Q: What does MACE-MPA-0 (machine-learned potential) give for BaRh2Sb (R-3m)?
A: The cell volume V (hexagonal axes) is 308.5 Å³ and the number of formula units Z is 3.

Q: What does r²SCAN give for monoclinic Mo3NbW4 (Cm, monoclinic)?
A: The cell volume V (16 atoms) is 256.4 Å³ and the volume per atom is 16.03 Å³.

Q: What does r²SCAN give for orthorhombic Ga3PtSr (Cmcm, orthorhombic)?
A: The cell volume V is 402.1 Å³, the number of formula units Z is 4 and the volume per atom is 20.10 Å³.

Q: What does PET-OMat-S (machine-learned potential) give for monoclinic Al3GaAs2Sb2 (Cm, monoclinic)?
A: The cell volume V is 428.0 Å³, the number of formula units Z is 2 and the volume per atom is 26.75 Å³.

Q: What does r²SCAN give for trigonal Am2O2S (P-3m1, trigonal)?
A: The cell volume V is 89.25 Å³, the number of formula units Z is 1 and the volume per atom is 17.85 Å³.

Q: What does r2SCAN+rVV10 give for NbOCl2F (P-1)?
A: The cell volume V (Z = 4) is 428.8 Å³ and the volume per atom is 21.44 Å³.

Q: What does HSE give for trigonal CdLaNaF6 (P3, trigonal)?
A: The cell volume V (9 atoms) is 119.9 Å³.

Task: estimate the r²SCAN result for monoclinic Sc3Ag4LuS8 (Pm, monoclinic).
Answer: cell volume V (16 atoms) 327.0 Å³

Q: What does HSE give for CoPdNi2N (P4/mmm)?
A: The cell volume V is 56.46 Å³, the number of formula units Z is 1 and the volume per atom is 11.29 Å³.

Q: What does EAM (force field) give for monoclinic NiFe3 (P2/m, monoclinic)?
A: The cell volume V (Z = 1) is 46.64 Å³.

Q: What does r2SCAN+D3(BJ) give for cubic SrHe2TiF6 (Fm-3m, cubic)?
A: The cell volume V (Z = 4) is 626.3 Å³.

Task: estimate the GGA-PBEsol result for cubic tantalum trioxide (Pm-3m, cubic).
Answer: cell volume V (4 atoms) 60.42 Å³ and volume per atom 15.11 Å³

Task: estimate the DFT-LDA result for monoclinic Sn4CuAu3 (C2/m, monoclinic).
Answer: cell volume V 334.2 Å³ and number of atoms in the cell 16

Q: What does PET-MAD-S 1.6 (machine-learned potential) give for hexagonal VTa2N3 (P-6m2, hexagonal)?
A: The cell volume V is 60.74 Å³ and the number of atoms in the cell is 6.

Task: estimate the MACE-MPA-0 (machine-learned potential) result for orthorhombic InNi2Sb (Pmn21, orthorhombic).
Answer: cell volume V (8 atoms) 134.2 Å³

Task: estimate the CHGNet 0.3.0 (machine-learned potential) result for rhombohedral NbTaLi2O6 (R3, rhombohedral).
Answer: cell volume V (hexagonal axes) 348.9 Å³ and number of formula units Z 3